Simulation summary

formula; functional; remark; valence offset (film less substrate) [eV]; conduction offset (film less substrate) [eV]
BaAl2Te4(100) [P4/nbm]/CaAgP(10-10) [P-62m] heterojunction; r2SCAN+rVV10 with HSE06 band edges; -; -1.47; 0.40
Cu3AsS4(110) [Pmn21]/SnO2(100) [P42/mnm] heterojunction; r2SCAN+rVV10 with HSE06 band edges; -; 2.84; 0.959
ScAlN2(110) [Pmc21] [wurtzite (10-10)]/CdO(100) [Fm-3m] heterojunction, coincidence cell 2; r2SCAN+rVV10 with HSE06 band edges; -; 1.02; 4.36
Fm-3m KBr(110) on Fddd Sc2Te3(001); r2SCAN+rVV10 with HSE06 band edges; -; -3.41; 1.78
CuI(110) [F-43m]/AlSb(110) [F-43m] heterojunction; r2SCAN+rVV10 with HSE06 band edges; not checked against measurements; -0.58; 0.42
GeS(100) [Pnma]/KLaO2(0001) [R-3m] heterojunction; r2SCAN+rVV10 with HSE06 band edges; -; -0.85; -4.30
Cu2ZnSiTe4(001) [I-42m]/LaSF(001) [P4/nmm] heterojunction; r2SCAN+rVV10 with HSE06 band edges; -; 2.19; 0.72
Cu2CdGeTe4(001) [I-42m]/GeO2(100) [P42/mnm] heterojunction; r2SCAN+rVV10 with HSE06 band edges; -; 3.80; 0.57